Simulation summary

Calculations on AgBi2O8Ru (Cmmm, #65) with r2SCAN yield a S_vib(50 K) of 24 J/(mol K), a S_vib(100 K) of 78 J/(mol K), a S_vib(200 K) of 187 J/(mol K), a S_vib(298 K) of 277 J/(mol K), a S_vib(600 K) of 464 J/(mol K) and a S_vib(1000 K) of 612 J/(mol K).

Experiment gives Al4CaO7 (C2/c) a standard entropy of 178 J/(mol K) (298 K). With r2SCAN, we obtain for grossite Al4CaO7 a S_vib(50 K) of 7 J/(mol K), a S_vib(100 K) of 35 J/(mol K), a S_vib(200 K) of 108 J/(mol K), a S_vib(298 K) of 176 J/(mol K), a S_vib(600 K) of 341 J/(mol K) and a S_vib(1000 K) of 482 J/(mol K).

With r2SCAN, we obtain for Ti3Zn3O (Fd-3m) a S_vib(50 K) of 9.8 J/(mol K), a S_vib(100 K) of 47.6 J/(mol K), a S_vib(200 K) of 125.3 J/(mol K), a S_vib(298 K) of 184.1 J/(mol K), a S_vib(600 K) of 298.2 J/(mol K) and a S_vib(1000 K) of 385.7 J/(mol K).

With r2SCAN+rVV10, we obtain for GaS3Si (P-31m, #162) a S_vib(50 K) of 10.0 J/(mol K), a S_vib(100 K) of 36.0 J/(mol K), a S_vib(200 K) of 87.5 J/(mol K), a S_vib(298 K) of 127.5 J/(mol K), a S_vib(600 K) of 207.5 J/(mol K) and a S_vib(1000 K) of 269.5 J/(mol K).

Calculations on CuZr2S4 (Fd-3m) with r2SCAN yield a S_vib(50 K) of 17.5 J/(mol K), a S_vib(100 K) of 60.9 J/(mol K), a S_vib(200 K) of 142.8 J/(mol K), a S_vib(298 K) of 203.0 J/(mol K), a S_vib(600 K) of 318.5 J/(mol K) and a S_vib(1000 K) of 406.0 J/(mol K).

Calculations on Cs2CuBr4 (Pnma) with r2SCAN+rVV10 yield a S_vib(50 K) of 102.2 J/(mol K), a S_vib(100 K) of 193.9 J/(mol K), a S_vib(200 K) of 304.5 J/(mol K), a S_vib(298 K) of 372.4 J/(mol K), a S_vib(600 K) of 492.8 J/(mol K) and a S_vib(1000 K) of 581.7 J/(mol K).

Calculations on B2BaS4 (R-3c, #167) with r2SCAN+rVV10 yield a S_vib(50 K) of 33.6 J/(mol K), a S_vib(100 K) of 77.0 J/(mol K), a S_vib(200 K) of 143.5 J/(mol K), a S_vib(298 K) of 193.2 J/(mol K), a S_vib(600 K) of 297.5 J/(mol K) and a S_vib(1000 K) of 381.5 J/(mol K).

Calculations on C7H6N2S (P21/m, #11) with r2SCAN+rVV10 yield a S_vib(50 K) of 24 J/(mol K), a S_vib(100 K) of 54 J/(mol K), a S_vib(200 K) of 109 J/(mol K), a S_vib(298 K) of 157 J/(mol K), a S_vib(600 K) of 294 J/(mol K) and a S_vib(1000 K) of 438 J/(mol K).